First-principles data

HISS predicts that NbNi2Ga (Immm) has a density of states within about 0.4 eV of the Fermi level of 0.358 states/eV per atom. HSE06 predicts that a Pd_Ni center in orthorhombic La4Pt3Ni (Pmm2) (1 out of 4) has a density of states within about 0.4 eV of the Fermi level of 0.636 states/eV per atom. N12 predicts that a Li_Mo center in bcc molybdenum (1 out of 32) (remark: doubtful) has a density of states within about 0.4 eV of the Fermi level of 0.620 states/eV per atom. TM gives orthorhombic TiV5CrMo (Immm) a density of states within about 0.4 eV of the Fermi level of 1.469 states/eV per atom. N12 predicts that trigonal InGa5P2Sb4 (P3m1) (in the InGa5P2As4 lattice) has a density of states within about 0.4 eV of the Fermi level of 0.102 states/eV per atom. LDA gives trigonal Y9Al3SO2 (P-3m1) (+1.5% axial strain in the [0001] direction) a density of states within about 0.4 eV of the Fermi level of 0.625 states/eV per atom. HSE06 gives a V_Pt^0 center (next to 4 Mg and 8 Pt) in tetragonal MgPt6Al (P4/mmm) (calculated in a cell of 32 atoms) a density of states within about 0.4 eV of the Fermi level of 0.556 states/eV per atom. LDA predicts that hexagonal NbSi (P63/mmc) has a density of states within about 0.4 eV of the Fermi level of 0.611 states/eV per atom. r2SCAN predicts that B substituting for S in rock-salt ScS (Fm-3m) (1 in 16) has a density of states within about 0.4 eV of the Fermi level of 0.507 states/eV per atom. r2SCAN gives an Y_Nb center in cubic NbW2 (Fd-3m) (1 out of 8) a density of states within about 0.4 eV of the Fermi level of 0.740 states/eV per atom. OFR2 gives rhombohedral diiron triselenide (Fe2Se3) (R-3) (NSP calculation) a density of states within about 0.4 eV of the Fermi level of 1.088 states/eV per atom. HSE06 gives a Pt_Al center in hexagonal titanium aluminium carbide 312 (Ti3AlC2) (P63/mmc) (1 out of 8) a density of states within about 0.4 eV of the Fermi level of 0.270 states/eV per atom. HSE06 predicts that a K_Sr center (12-fold site) in monoclinic Sr6ZnIn (C2/m) (1 out of 24) has a density of states within about 0.4 eV of the Fermi level of 0.728 states/eV per atom. r2SCAN+SOC predicts that orthorhombic Mg3ZrPt2 (Pmc21) has a density of states within about 0.4 eV of the Fermi level of 0.475 states/eV per atom. HSE06 gives hexagonal CaAg3Ga2 (P6/mmm) a density of states within about 0.4 eV of the Fermi level of 0.326 states/eV per atom. HISS gives monoclinic V4Co3Pd3 (Pm) a density of states within about 0.4 eV of the Fermi level of 0.425 states/eV per atom, a spin polarisation near the Fermi level of -23.01 % and a largest spin moment on one atom of 1.927 μB. r2SCAN predicts that an Y_Sc center (12-fold site) in trigonal Sc6Sn2Si (P31m) (1 out of 18) has a density of states within about 0.4 eV of the Fermi level of 1.167 states/eV per atom. r2SCAN+rVV10 predicts that a neutral O vacancy (site 2 of 3) in KLaFe2O6 (P4/mmm) (40-atom cell) has a density of states within about 0.4 eV of the Fermi level of 0.189 states/eV per atom, a spin polarisation near the Fermi level of 1.91 %, a net spin moment of the cell of 33.74 μB and a largest spin moment on one atom of 3.586 μB. optPBE-vdW gives a Se_Cl center in a sheet of RuTlOCl4 (1 out of 16) a density of states within about 0.4 eV of the Fermi level of 0.396 states/eV per atom. PBEsol predicts that monoclinic BaMg9Al3 (C2/m) has a density of states within about 0.4 eV of the Fermi level of 0.423 states/eV per atom. HSE06 predicts that trigonal ZrNbCN (P3m1) has a density of states within about 0.4 eV of the Fermi level of 0.193 states/eV per atom. PBEsol predicts that Nb6Cr7 (R-3m) has a density of states within about 0.4 eV of the Fermi level of 1.039 states/eV per atom. r2SCAN predicts that monoclinic Sn5GeSi3C3 (Cm) (+2% equibiaxial strain in (010), other strain components zero) has a density of states within about 0.4 eV of the Fermi level of 0.098 states/eV per atom, an energy relative to the unstrained cell of 10.80 meV/atom and a mean in-plane stress, positive in tension of 4.002 GPa. r2SCAN predicts that cubic ordered CoSi1.5Ge0.5 (Pn-3m) (remark: doubtful) has a density of states within about 0.4 eV of the Fermi level of 0.317 states/eV per atom.